First-principles data

Compound & Space group & Method & Magnitude of ms(Os) with SOC [Bohr magnetons] \\
\hline
orthorhombic CsOsTeO6 & Imma & r2SCAN meta-GGA & 1.07 \\